SCAN gives AlO4W (Cm) (remark: doubtful: it includes the strain energy of another functional's geometry) a relative energy E_rel (reference: C2/m ordering) of 146.7 meV/atom.